Q: What does r²SCAN give for Pd4Zn (Fdd2)?
A: The unscreened free-carrier plasma energy ħω_p is 2.96 eV, the minimum principal-axis bare plasma energy ħω_p,min is 2.79 eV, the plasmonic quality factor −ε1/ε2 at 633 nm is 0.25, the absorptance averaged over the solar spectrum in the opaque limit is 36 %, the visible light transmittance of a 10 nm film is 21 % and the width of the hyperbolic region is 0.00 eV.

Q: What does r2SCAN+U give for triclinic La1 Ni1 O4 (P-1, triclinic) (absolute temperature 300 K)?
A: The median phonon MFP for thermal transport is 20 nm, the median speed of heat-carrying phonons is 2.7 km/s and the κ-weighted median phonon relaxation time is 7.0 ps.

Task: estimate the r²SCAN result for tetragonal Cr3 V5 (P4/mmm, tetragonal).
Answer: interband contribution to ε2 at 0.5 eV 33, interband contribution to ε2 at 0.75 eV 15, interband contribution to ε2 at 1 eV 17, interband contribution to ε2 at 1.25 eV 23, interband contribution to ε2 at 1.5 eV 28 and interband contribution to ε2 at 2 eV 28

Task: estimate the r2SCAN+U result for orthorhombic Ba2 Mn2 O5 (Cmcm, orthorhombic).
Answer: shear modulus G 62 GPa and Young's modulus 153 GPa

Q: What does r2SCAN+rVV10 give for I-42d CuAlSe2(110) on F-43m CuBr(110)?
A: The ideal work of adhesion is 0.74 J m-2, the shortest interfacial contact distance is 2.30 Å and the interfacial dipole shift is 0.18 eV.

Q: What does r2SCAN+U and HSE06 give for triclinic Ca2 Mo1 O6 Ti1 (P-1, triclinic)?
A: The electronic dielectric constant is 6.60, the ε0 − ε∞ is 64.1, the refractive index is 2.57, the n_max − n_min is 0.530, the normal-incidence reflectance below the band gap is 0.193 and the electronic polarisability is 18.0 Å³ per formula unit.

Task: estimate the r2SCAN+rVV10 with HSE06 band edges result for Te on Se's site in BaCuScTe2Se (Cmcm) (in the growth that favours it most).
Answer: midgap formation energy 0.02 eV

Q: What does r²SCAN give for monoclinic As4 Hf1 Pd4 Ti1 Zr1 (Pm, monoclinic)?
A: The magnitude of the Zr quadrupole coupling constant is 14.3 MHz, the highest Zr NQR frequency is 4.30 MHz, the zz component of the Ti electric-field-gradient tensor in its principal axis system is 2.62 ×10²¹ V/m², the Ti quadrupolar asymmetry parameter ηQ is 0.84, the magnitude of the Ti quadrupole coupling constant is 15.7 MHz and the highest Ti NQR frequency is 3.10 MHz.

Q: What does r²SCAN give for orthorhombic Al1 Ba3 O4 (Pnma, orthorhombic) (absolute temperature 300 K)?
A: The median phonon MFP for thermal transport is 26 nm, the median speed of heat-carrying phonons is 2.2 km/s and the κ-weighted median phonon relaxation time is 9.7 ps.

Q: What does r²SCAN give for tetragonal Ir3 Ti2 Zn1 (P4/mmm, tetragonal)?
A: The unscreened free-carrier plasma energy ħω_p is 4.94 eV, the minimum principal-axis bare plasma energy ħω_p,min is 4.43 eV, the lowest plasmon energy ħω_pl is 13.50 eV, the absorptance averaged over the solar spectrum in the opaque limit is 44 %, the visible light transmittance of a 10 nm film is 18 % and the width of the hyperbolic region is 0.00 eV.

Q: What does OFR2 give for monoclinic Ba1 O3 Pd1 (C2/m, monoclinic)?
A: The formation enthalpy is -1.6 eV atom⁻¹.

Task: estimate the r²SCAN result for orthorhombic Bi1 Ga2 Sr6 (Immm, orthorhombic).
Answer: g(EF) 0.48 per eV per atom

Q: What does r²SCAN give for orthorhombic Hf2 Ir3 Zr1 (Cmmm, orthorhombic)?
A: The magnitude of the Zr quadrupole coupling constant is 16.6 MHz and the highest Zr NQR frequency is 4.78 MHz.

Task: estimate the a hydrogen-like model (on r2SCAN+rVV10's band mass) result for interstitial Ag in GeAs2Se4 (R-3m) (remark: a hydrogen-like estimate).
Answer: donor level below the CBM 0.00 eV and deepest defect level measured from the nearest band edge 0.00 eV

Task: estimate the r2SCAN+rVV10 result for triclinic C10H20O2Si (P-1, triclinic).
Answer: number of electrons in occupied 1s states per H atom 0.7, centroid of the occupied H 1s PDOS (E_VBM = 0) -4.24 eV, number of electrons in occupied 3p states per Si atom 1.3, centroid of the occupied Si 3p PDOS (E_VBM = 0) -4.13 eV, number of electrons in occupied 2p states per C atom 3.1 and centroid of the occupied C 2p PDOS (E_VBM = 0) -3.37 eV

Q: What does r2SCAN with HSE06 band edges give for calcium replacing lithium in B1 lithium hydride (Δμ at the growth limit of lowest defect ΔHf) (remark: further charges may be stable)?
A: The midgap formation energy is 0.42 eV.